Calculated properties

[PBEsol] RuO2 [Pa-3]: DOS within ~0.4 eV of EF = 0.532 states/eV per atom
[r2SCAN] Rh1 Sn2 [Cmce]: modulus of rigidity (G) = 52.9 GPa, Young's modulus = 138 GPa, lateral contraction ratio ν = 0.30, density ρ = 9.19 g/cm³, bulk modulus of elasticity = 116 GPa, universal anisotropy index A^U = 0.01; vs observed: Rh1 Sn2 (CoGe2 type): density 9.39 g/cm³ (low-temperature form)
[PET-OMAD-S (machine-learned potential)] Ba2 Br6 K1 Na1 [R3]: bulk modulus K = 14 GPa
[LDA (VWN)] H1 Lu1 O1 [F-43m]: calculated band-gap energy = 3.36 eV